Within r2SCAN, a (11-20)-oriented surface of rhombohedral CoCu$_2$Al (R3m) (3.9 Å slab) is found to have a work function of 4.5 eV.
Within r2SCAN, a (1 0 0)-oriented surface of orthorhombic MoMn$_2$B$_4$ (Immm) (6.0 Å slab) is found to have a work function of 4.9 eV.
Within HSE06, orthorhombic Mg$_2$ZnCo$_2$O$_5$ (Imm2) is found to have a volume of 12 Å³/atom.
cubic CaCo$_3$C (Pm-3m) was studied in r2SCAN, where its max. atomic moment equals 1.29 μ_B, its μ$_{0M}$ equals 0.00 T, its absolute DOS spin polarization at E$_F$ equals 0.00 % and its energy of the lowest non-ferromagnetic order relative to the ferromagnetic state equals -29 meV per magnetic atom.
Within r2SCAN, Ca2Zr3O8 (C2/m) is found to have a shear modulus of 51.9 GPa, an elastic modulus (E) of 136 GPa, a negative ratio of transverse to axial strain of 0.31, a density of 4.30 g/cm^3, a bulk modulus (K) of 118 GPa and an elastic anisotropy (universal index) of 0.90.
Sr8V6O19 (C2) was studied in r2SCAN+U, where its elastic stiffness C11 equals 270 GPa, its elastic stiffness C12 equals 79.9 GPa, its elastic stiffness C13 equals 80.7 GPa, its elastic stiffness C22 equals 249 GPa, its elastic stiffness C23 equals 79.8 GPa and its elastic stiffness C33 equals 270 GPa.
Rb2AgCuBr4Cl2 (I4/mmm) was studied in r2SCAN+U+rVV10, where its N_4d(E$_F$) of Ag in states/(eV·Ag atom) equals 0.23, its N_3d(E$_F$) of Cu in states/(eV·Cu atom) equals 0.28, its N_4p(E$_F$) of Br in states/(eV·Br atom) equals 0.20 and its N_3p(E$_F$) of Cl in states/(eV·Cl atom) equals 0.17.
Within r2SCAN shifted to the HSE06 gap, rhombohedral Li$_4$YPu$_3$S$_8$ (R-3m) is found to have a n$_∞$ of 2.42, an electronic dielectric constant of 5.87, a n(589 nm) of 2.85, a long-wavelength Δn of 0.255, a birefringence (λ = 589 nm) of 0.536 and an absorption threshold for vertical transitions at α = 1 μm⁻¹ of 2.12 eV.
orthorhombic manganese metasilicate (Pbcn) was studied in r2SCAN+U, where its 3d orbital population per Mn atom (occupied states) equals 5.2, its centroid of the occupied Mn 3d PDOS (E$_{VBM}$ = 0) equals -2.48 eV, its 3p orbital population per Si atom (occupied states) equals 0.9, its centroid of the occupied Si 3p PDOS (E$_{VBM}$ = 0) equals -6.07 eV, its 2p orbital population per O atom (occupied states) equals 5.2 and its centroid of the occupied O 2p PDOS (E$_{VBM}$ = 0) equals -4.38 eV.
Within r2SCAN, monoclinic CuAuBi$_2$Te$_6$ (Cm) (+0.8% axial strain in the [001] direction) is found to have an energy difference ΔE with respect to the unstrained lattice of 0.345 meV/atom and a longitudinal stress in uniaxial tension (+) or compression (−) of 0.395 GPa.
Within HSE06, interstitial C in amorphous LaAlO3 (remark: this method missed its lab check; a learned potential made the glass) is found to have a 1σ site-to-site variation in the vertical trap level above E$_V$, charge state change -1 to 0 of 0.41 eV, a 1σ site-to-site variation in the vertical trap level above E$_V$, charge state change -2 to -1 of 0.29 eV, a 1σ site-to-site variation in the vertical trap level above E$_V$, charge state change -3 to -2 of 0.51 eV, a 1σ site-to-site variation in the vertical trap level above E$_V$, charge state change -3 to -4 of 0.27 eV and a 1σ site-to-site variation in the vertical trap level above E$_V$, charge state change -4 to -3 of 0.52 eV.
MgAg3ZnGa (P21/m) was studied in r2SCAN, where its color coordinate L* equals 90, its CIE 1976 a* coordinate equals 2, its CIELAB b* equals 2 and its chroma C* equals 3.
Within r2SCAN+D3(BJ), trigonal TiSnTaSe$_6$ (P3m1) ((10-10)-plane biaxial strain: -1%) is found to have a minimum optical phonon frequency ω$_{min}$ at the Γ point (imaginary modes negative) of 20.90 cm⁻¹.
Within SevenNet-0 (machine-learned potential), cubic K$_2$BiRuO$_6$ (Fm-3m) is found to have a minimum optical phonon frequency ω$_{min}$ at the Γ point (imaginary modes negative) of -80.68 cm⁻¹.
Within r2SCAN+rVV10, the defect chalcopyrite ZnIn$_2$Te$_4$(100)/orthorhombic As$_2$O$_5$(100) interface is found to have a W$_{sep}$ of 0.96 J m⁻², a closest atomic contact across the interface of 1.96 Å and an interface dipole potential of -0.89 eV.
V5Mn4Rh (P4/mmm) was studied in r2SCAN, where its mean Bader charge on vanadium atoms equals 0.69 e, its mean Bader charge on manganese atoms equals -0.56 e and its mean Bader charge on rhodium atoms equals -1.22 e.